Calculated properties

Task: estimate the r2SCAN+rVV10+SOC result for trigonal H2 S2 Sr1 (P-3m1).
Answer: unit-cell volume 108.0 Å³, number of formula units Z 1 and volume per atom 21.59 Å³